First-principles data

compound  symmetry  case  functional  remark  result
B2 YbZn  Pm-3m  Au substituting for Zn, 1 in 16  HSE06 hybrid DFT  doubtful  density of states within about 0.4 eV of the Fermi level 0.545 states/eV per atom
interface of AlSb with Ga0.8125In0.1875Sb on GaSb(001)  -  -  HSE06 + spin-orbit coupling  -  electron barrier from the first layer into the second -0.521 eV; hole barrier from the first layer into the second -0.510 eV; calculated first layer's gap 1.456 eV; calculated second layer's gap 0.425 eV